{"formula": "Ru5Pt7 intermetallic", "sg": "No. 8", "xc": "r²SCAN", "average Bader charge of Ru [e]": 0.34, "average Bader charge of Pt [e]": -0.24}
{"formula": "EuAu2Al2", "sg": "P4/nmm", "xc": "r²SCAN", "average Bader charge of Eu [e]": 1.40, "average Bader charge of Au [e]": -2.31, "average Bader charge of Al [e]": 1.61}
{"formula": "Sr2MgRh3Zn4", "sg": "P-4m2", "xc": "r²SCAN", "average Bader charge of Sr [e]": 1.36, "average Bader charge of Mg [e]": 1.47, "average Bader charge of Rh [e]": -1.15, "average Bader charge of Zn [e]": -0.19}
{"formula": "Cs3H2I3", "sg": "No. 2", "xc": "r²SCAN+rVV10", "average Bader charge of Cs [e]": 0.82, "average Bader charge of H [e]": -0.03, "average Bader charge of I [e]": -0.80}
{"formula": "lithium cobalt oxide (Li11Co2O8)", "sg": "No. 25", "xc": "r²SCAN+U", "average Bader charge of Li [e]": 0.88, "average Bader charge of Co [e]": 1.35, "average Bader charge of O [e]": -1.55}
{"formula": "Ba2Mg7H18", "sg": "P-1", "xc": "r²SCAN", "average Bader charge of Ba [e]": 1.49, "average Bader charge of Mg [e]": 1.67, "average Bader charge of H [e]": -0.81}
{"formula": "K3NbO3S", "sg": "No. 11", "xc": "r²SCAN", "average Bader charge of K [e]": 0.85, "average Bader charge of Nb [e]": 2.46, "average Bader charge of O [e]": -1.24, "average Bader charge of S [e]": -1.29}
{"formula": "AcB4O12V3", "sg": "No. 146", "xc": "r²SCAN+U", "average Bader charge of Ac [e]": 2.36, "average Bader charge of V [e]": 2.03, "average Bader charge of B [e]": 2.42, "average Bader charge of O [e]": -1.51}